Computed values

At the r2SCAN level, Ra3CaSn2O6 (P-3m1, No. 164) shows an electron mass (in the ab plane) of 0.48 m_e and an electron mass (along c) of 1.7 m_e.

At the r²SCAN+rVV10 level, In2GeIBrCl2 (I4mm) shows an electron mass (in the ab plane) of 0.21 m_e and an electron mass (along c) of 6.6 m_e.

At the r2SCAN level, CsK3Zn2Sn2 (Pm, No. 6) shows an electron mass (along b) of 0.55 m_e, an electron mass (at 5° from [10−1]) of 0.79 m_e and an electron mass (at 11° from [101]) of 1.9 m_e.

According to r2SCAN, Ag3CuF6 (R-3, No. 148) has an electron mass (in the ab plane) of 15 m_e and an electron mass (along c) of 36 m_e.

According to r2SCAN, MgPtTeO6 (P42nm, No. 102) has an electron mass (in the ab plane) of 0.49 m_e and an electron mass (along c) of 1.1 m_e.

According to r2SCAN, RbCN3O6 (P21/c, No. 14) has an electron mass (along b) of 11 m_e and an electron mass (at 11° from a) of 23 m_e.

At the r²SCAN+U level, MnTaNbO6 (P21212) shows an electron mass (along c) of 11 m_e, an electron mass (along a) of 12 m_e and an electron mass (along b) of 13 m_e.

At the r²SCAN+rVV10 level, C6H8AgBF4N4 (P-1, No. 2) shows an electron mass (at 18° from the normal to the bc plane) of 1.3 m_e and an electron mass (at 18° from b) of 2.0 m_e.

At the r²SCAN+rVV10 level, C13H10Ag3As2NO5 (P-1, No. 2) shows an electron mass (at 5° from a) of 0.92 m_e, an electron mass (at 20° from b) of 3.5 m_e and an electron mass (at 20° from the normal to the ab plane) of 4.3 m_e.

At the r²SCAN+U level, FrNiAsO4 (R-3) shows an electron mass (in the ab plane) of 0.37 m_e and an electron mass (along c) of 0.41 m_e.

According to r²SCAN+U, ScCrTaO6 (P42nm, No. 102) has an electron mass (in the ab plane) of 5.8 m_e and an electron mass (along c) of 5.1 m_e.

At the r²SCAN+rVV10 level, NbOI3 (C2, No. 5) shows an electron mass (at 8° from the normal to the ab plane) of 2.3 m_e, an electron mass (along b) of 7.3 m_e and an electron mass (at 8° from a) of 16 m_e.

At the r²SCAN+rVV10 level, BPBr6 (Pnma, No. 62) shows an electron mass (along b) of 1.1 m_e, an electron mass (along c) of 3.9 m_e and an electron mass (along a) of 6.1 m_e.

At the r²SCAN+rVV10 level, K3IBr2 (P-3m1, No. 164) shows an electron mass (in the ab plane) of 0.39 m_e and an electron mass (along c) of 0.37 m_e.

At the r2SCAN level, Ba2B2O5 (P-1, No. 2) shows an electron mass (at 6° from the normal to the ac plane) of 0.50 m_e, an electron mass (at 22° from the normal to the bc plane) of 0.60 m_e and an electron mass (at 6° from [101]) of 0.63 m_e.

According to r2SCAN, SrReO4F (C2/m, No. 12) has an electron mass (at 14° from [10−1]) of 2.6 m_e, an electron mass (along b) of 3.0 m_e and an electron mass (at 4° from [101]) of 3.0 m_e.

According to r²SCAN+U, AgNi(SO4)2 (C2/m, No. 12) has an electron mass (along b) of 1.2 m_e, an electron mass (normal to the bc plane) of 1.2 m_e and an electron mass (along c) of 15 m_e.

According to r²SCAN+rVV10, K2NpSbTe4 (P2/m) has an electron mass (along b) of 0.15 m_e, an electron mass (at 3° from a) of 0.36 m_e and an electron mass (at 3° from the normal to the ab plane) of 0.63 m_e.

At the r²SCAN+rVV10 level, Cd4PoSe3 (Pmm2, No. 25) shows an electron mass (along a) of 0.048 m_e, an electron mass (along b) of 0.071 m_e and an electron mass (along c) of 0.075 m_e.

According to r²SCAN+rVV10, ZnSb4(NH3)6S7 (P-1, No. 2) has an electron mass (at 6° from [110]) of 0.33 m_e, an electron mass (at 22° from [1−10]) of 1.9 m_e and an electron mass (normal to the ab plane) of 9.8 m_e.

According to r²SCAN+rVV10, RbBa2USe5 (Immm, No. 71) has an electron mass (along a) of 3.9 m_e, an electron mass (along c) of 5.8 m_e and an electron mass (along b) of 11 m_e.

According to r2SCAN, CaMg2SbN (P4/mmm) has an electron mass (in the ab plane) of 0.094 m_e and an electron mass (along c) of 0.87 m_e.

According to r2SCAN, Ca2BiInO6 (R-3, No. 148) has an electron mass (in the ab plane) of 0.55 m_e and an electron mass (along c) of 0.35 m_e.

At the r²SCAN+rVV10 level, Cs2PoBr4Cl2 (I4/mmm, No. 139) shows an electron mass (in the ab plane) of 0.43 m_e and an electron mass (along c) of 0.75 m_e.